Within optPBE-vdW, CdClIO₂Pb₂ (space group No. 8) is found to have a volume of the unit cell (14 atoms) of 353.8 Å³ and a volume per atom of 25.27 Å³.

Within r²SCAN, Al2NP (space group P3m1) is found to have a volume of the conventional unit cell (Z = 1) of 59.78 Å³ and a volume per atom of 14.94 Å³.

Within r²SCAN, B₄Nb₃ (space group No. 71) is found to have a unit cell volume of 146.4 Å³, a number of atoms in the cell of 14 and a volume per atom of 10.46 Å³.

BaAgSb (space group P63/mmc) was studied in SOGGA, where its unit cell volume (Z = 2) equals 179.2 Å³.